First-principles data

At the r2SCAN meta-GGA level, LiSiB6 in Cmce shows a mean longitudinal polar phonon of 36 meV.